First-principles data

When Cr3N (space group C2221) is calculated with DFT (r2SCAN) (remark: metallic, and in good metals electrons carry most of the heat), the bulk over shear modulus is 1.24, the longitudinal sound speed is 6.48 km/s, the transverse sound speed is 4.04 km/s, the mean sound speed is 4.45 km/s, the Debye temperature is 587 K and the minimum lattice thermal conductivity is 1.6 W/(m K).
We ran DFT (r2SCAN) on perovskite-type Rh3SmB (remark: metallic, and in good metals electrons carry most of the heat) and found that its bulk over shear modulus is 2.16, its longitudinal sound speed is 5.40 km/s, its transverse sound speed is 2.89 km/s, its mean sound speed is 3.23 km/s, its Debye temperature is 391 K and its minimum lattice thermal conductivity is 1.0 W/(m K).
When Sr2AgSi3 (space group Fmmm) is calculated with DFT (r2SCAN) (remark: metallic, and in good metals electrons carry most of the heat), the bulk over shear modulus is 1.32, the longitudinal sound speed is 5.43 km/s, the transverse sound speed is 3.34 km/s, the mean sound speed is 3.68 km/s, the Debye temperature is 381 K and the minimum lattice thermal conductivity is 0.81 W/(m K).
We ran DFT (r2SCAN) on Ti6Ca2O11N2 (space group Cm) and found that its bulk over shear modulus is 2.33, its longitudinal sound speed is 7.54 km/s, its transverse sound speed is 3.94 km/s, its mean sound speed is 4.41 km/s, its Debye temperature is 571 K and its minimum lattice thermal conductivity is 1.6 W/(m K).
We ran DFT (r2SCAN) on Ir3CeB2 (space group P6/mmm) (remark: metallic, and in good metals electrons carry most of the heat) and found that its bulk over shear modulus is 2.06, its longitudinal sound speed is 5.33 km/s, its transverse sound speed is 2.89 km/s, its mean sound speed is 3.23 km/s, its Debye temperature is 403 K and its minimum lattice thermal conductivity is 1.1 W/(m K).
We ran DFT (r2SCAN) on Ca5MgGa6 (space group Immm) (remark: metallic, and in good metals electrons carry most of the heat) and found that its bulk over shear modulus is 1.61, its longitudinal sound speed is 4.57 km/s, its transverse sound speed is 2.66 km/s, its mean sound speed is 2.95 km/s, its Debye temperature is 308 K and its minimum lattice thermal conductivity is 0.68 W/(m K).
When CuPt3Ca3 (space group Cmcm) is calculated with DFT (r2SCAN) (remark: metallic, and in good metals electrons carry most of the heat), the bulk over shear modulus is 2.59, the longitudinal sound speed is 3.79 km/s, the transverse sound speed is 1.91 km/s, the mean sound speed is 2.14 km/s, the Debye temperature is 230 K and the minimum lattice thermal conductivity is 0.55 W/(m K).
When ZrTaNb2Co2 (space group Fmm2) is calculated with DFT (r2SCAN) (remark: metallic, and in good metals electrons carry most of the heat), the bulk over shear modulus is 4.03, the longitudinal sound speed is 5.03 km/s, the transverse sound speed is 2.17 km/s, the mean sound speed is 2.46 km/s, the Debye temperature is 290 K and the minimum lattice thermal conductivity is 0.82 W/(m K).
We ran DFT (r2SCAN) on AlYCaO4 (space group I4mm) and found that its bulk over shear modulus is 1.55, its longitudinal sound speed is 8.47 km/s, its transverse sound speed is 4.99 km/s, its mean sound speed is 5.53 km/s, its Debye temperature is 736 K and its minimum lattice thermal conductivity is 2.1 W/(m K).
We ran DFT (r2SCAN) on Mn5Si2 (space group P41212) (remark: metallic, and in good metals electrons carry most of the heat) and found that its bulk over shear modulus is 1.21, its longitudinal sound speed is 5.65 km/s, its transverse sound speed is 3.54 km/s, its mean sound speed is 3.90 km/s, its Debye temperature is 497 K and its minimum lattice thermal conductivity is 1.3 W/(m K).
We ran r2SCAN+rVV10 on AuCaSr2N (space group P4/mmm) (remark: metallic, and in good metals electrons carry most of the heat) and found that its bulk over shear modulus is 1.86, its longitudinal sound speed is 3.96 km/s, its transverse sound speed is 2.22 km/s, its mean sound speed is 2.47 km/s, its Debye temperature is 250 K and its minimum lattice thermal conductivity is 0.54 W/(m K).
We ran r2SCAN+rVV10 on C5H9N3 (space group P21/c) and found that its bulk over shear modulus is 1.67, its longitudinal sound speed is 4.34 km/s, its transverse sound speed is 2.50 km/s, its mean sound speed is 2.78 km/s, its Debye temperature is 426 K and its minimum lattice thermal conductivity is 1.4 W/(m K).
When La4ZnSe3 (space group I4/mmm) is calculated with r2SCAN+rVV10 (remark: metallic, and in good metals electrons carry most of the heat), the bulk over shear modulus is 1.90, the longitudinal sound speed is 4.28 km/s, the transverse sound speed is 2.38 km/s, the mean sound speed is 2.65 km/s, the Debye temperature is 258 K and the minimum lattice thermal conductivity is 0.54 W/(m K).
We ran DFT (r2SCAN) on NpAc3P2N8 (space group P-3m1) and found that its bulk over shear modulus is 3.76, its longitudinal sound speed is 4.84 km/s, its transverse sound speed is 2.14 km/s, its mean sound speed is 2.42 km/s, its Debye temperature is 294 K and its minimum lattice thermal conductivity is 0.85 W/(m K).
We ran DFT (r2SCAN) on InCu4P10 (space group R3m) (remark: metallic, and in good metals electrons carry most of the heat) and found that its bulk over shear modulus is 1.63, its longitudinal sound speed is 5.45 km/s, its transverse sound speed is 3.17 km/s, its mean sound speed is 3.52 km/s, its Debye temperature is 398 K and its minimum lattice thermal conductivity is 0.95 W/(m K).
When Fe(NH3)2C2O4 (space group C2/c) is calculated with r2SCAN+U+rVV10, the bulk over shear modulus is 4.23, the longitudinal sound speed is 4.07 km/s, the transverse sound speed is 1.73 km/s, the mean sound speed is 1.95 km/s, the Debye temperature is 268 K and the minimum lattice thermal conductivity is 0.89 W/(m K).